DFT results

La₂Fe₂CSi₂ (C2/m) / PET-OMat-S (machine-learned potential) / cell volume: 248.5 Å³ / number of formula units Z: 2
NiZn2Si (I4/mmm) / DFT (r2SCAN) / volume of the conventional unit cell (8 atoms): 100.4 Å³